{"compound": "ZrB12", "space_group": "Fm-3m", "method": "PET-OMat-S (machine-learned potential)", "cell volume V [Å³]": 405.9, "number of formula units Z": 4}
{"compound": "ordered Sn0.1Si0.4Ge0.5", "space_group": "No. 119", "method": "PET-OMAD-S (machine-learned potential)", "cell volume V [Å³]": 450.4, "number of atoms in the cell": 20}
{"compound": "WNi2Al", "space_group": "No. 225", "method": "DFT-PBE", "cell volume V [Å³]": 206.8, "number of atoms in the cell": 16}
{"compound": "WMn2Si", "space_group": "No. 225", "method": "DFT-r2SCAN", "cell volume V (16 atoms) [Å³]": 190.6}
{"compound": "ZnCd4Se4S", "space_group": "No. 82", "method": "DFT-PBEsol", "cell volume V [Å³]": 525.4, "number of formula units Z": 2}
{"compound": "LuSc22MoSe24S24", "space_group": "No. 1", "method": "HSEsol", "cell volume V [Å³]": 1500, "number of formula units Z": 1, "volume per atom [Å³]": 20.83}
{"compound": "SrHfCu4Al2", "space_group": "P-6m2", "method": "rVV10", "cell volume V (8 atoms) [Å³]": 145.5, "volume per atom [Å³]": 18.19}
{"compound": "Pb2HgCrO6", "space_group": "No. 2", "method": "DFT-PBE", "cell volume V (Z = 2) [Å³]": 373.6}
{"compound": "PmP2O6Br", "space_group": "P21", "method": "r²SCAN+rVV10", "cell volume V [Å³]": 951.0, "number of formula units Z": 6}
{"compound": "ordered In0.75Ga0.25P0.75As0.25", "space_group": "No. 38", "method": "MACE-MPA-0 (machine-learned potential)", "cell volume V [Å³]": 414.8, "number of atoms in the cell": 16}
{"compound": "Kr", "space_group": "R-3m", "method": "rev-vdW-DF2", "cell volume V (hexagonal axes, 9 atoms) [Å³]": 410.1, "volume per atom [Å³]": 45.56}
{"compound": "Al3PAs2", "space_group": "P3m1", "method": "GFN1-xTB (tight binding)", "cell volume V (Z = 1) [Å³]": 128.9}
{"compound": "Y4GaS3", "space_group": "No. 139", "method": "r²SCAN+rVV10", "cell volume V [Å³]": 353.8, "number of formula units Z": 2}
{"compound": "Rb2Pt3PuO12", "space_group": "No. 166", "method": "DFT-r2SCAN", "cell volume V (hexagonal axes, 54 atoms) [Å³]": 811.6}
{"compound": "MgCuAs", "space_group": "No. 62", "method": "DFT-PBEsol", "cell volume V (24 atoms) [Å³]": 386.4}
{"compound": "ScAl(OH)6", "space_group": "R3", "method": "r²SCAN+rVV10", "cell volume V (hexagonal axes) [Å³]": 1284, "number of formula units Z": 12}
{"compound": "La4Ni3O10", "space_group": "Cmce", "method": "optB86b-vdW", "cell volume V [Å³]": 814.6, "number of atoms in the cell": 68}
{"compound": "Mo6NiGa", "space_group": "No. 200", "method": "DFT-PBEsol", "cell volume V (Z = 1) [Å³]": 116.0, "volume per atom [Å³]": 14.50}
{"compound": "Zr6Mn6CuZn16", "space_group": "Fm-3m", "method": "DFT-PBE", "cell volume V (116 atoms) [Å³]": 1853}
{"compound": "Ta2TiVC4", "space_group": "No. 25", "method": "DFT-PBEsol", "cell volume V (Z = 1) [Å³]": 84.70}
{"compound": "Ba3Pb7Ge2", "space_group": "No. 12", "method": "DFT-r2SCAN", "cell volume V (Z = 2) [Å³]": 780.6, "volume per atom [Å³]": 32.53}
{"compound": "CaZn2Ga3", "space_group": "No. 191", "method": "r²SCAN+SOC", "cell volume V [Å³]": 111.7, "number of formula units Z": 1}
{"compound": "ZnInAlO4", "space_group": "Cmcm", "method": "DFT-r2SCAN", "cell volume V [Å³]": 322.3, "number of atoms in the cell": 28}
{"compound": "2H-YCuO2", "space_group": "P63/mmc", "method": "PET-OMAD-S (machine-learned potential)", "cell volume V (8 atoms) [Å³]": 120.4}
{"compound": "LaGdPtTe3", "space_group": "No. 63", "method": "DFT-r2SCAN", "cell volume V [Å³]": 688.6, "number of atoms in the cell": 24}
{"compound": "CsCl-type ZrPd", "method": "DFT-r2SCAN", "cell volume V [Å³]": 37.20, "number of formula units Z": 1}
{"compound": "CrRu5", "space_group": "No. 38", "method": "DFT-PBEsol", "cell volume V (12 atoms) [Å³]": 156.1}
{"compound": "Na3MoO4Cl", "space_group": "No. 129", "method": "revTPSS", "cell volume V [Å³]": 306.7, "number of formula units Z": 2}
{"compound": "Zn6LaSc", "space_group": "P4/mmm", "method": "DFT-r2SCAN", "cell volume V [Å³]": 143.7, "number of atoms in the cell": 8, "volume per atom [Å³]": 17.97}
{"compound": "2H-tungsten(IV) telluride", "space_group": "No. 194", "method": "rVV10", "cell volume V (Z = 2) [Å³]": 160.9}
{"compound": "Ti2CuAl3", "space_group": "No. 194", "method": "DFT-r2SCAN", "remark": "doubtful", "cell volume V (Z = 2) [Å³]": 181.1, "volume per atom [Å³]": 15.09}
{"compound": "Fe6Pd12Zn", "space_group": "No. 148", "method": "DFT-r2SCAN", "cell volume V (hexagonal axes, 57 atoms) [Å³]": 807.7}